Computed values

RbPdAuCl4 (#14); r²SCAN+rVV10; cell volume V: 754.0 Å³; number of atoms in the cell: 28; volume per atom: 26.93 Å³
SrGe<sub>2</sub>O<sub>5</sub> (Cmce); HSE06; unit cell volume: 734.1 Å³; number of formula units Z: 8
SiGe<sub>7</sub> (Pmm2); PET-OMat-S (machine-learned potential); volume of the conventional unit cell: 187.3 Å³; number of formula units Z: 1; volume per atom: 23.41 Å³
AgIn5Te8 (C2); r²SCAN+rVV10; volume of the conventional unit cell: 981.7 Å³; number of formula units Z: 2
In7GaSe4S4 (P3m1); rev-vdW-DF2; volume of the unit cell: 443.3 Å³; number of formula units Z: 1; volume per atom: 27.71 Å³
In<sub>2</sub>YAlN<sub>4</sub> (Cm); LAK; unit cell volume (16 atoms): 243.6 Å³
indium niobate (InNbO<sub>4</sub>) (Cc); PBEsol; cell volume (Z = 8): 583.7 Å³; volume per atom: 12.16 Å³
NiCu<sub>7</sub> (Cmmm); GFN1-xTB (tight binding); volume of the conventional unit cell: 218.1 Å³; number of formula units Z: 2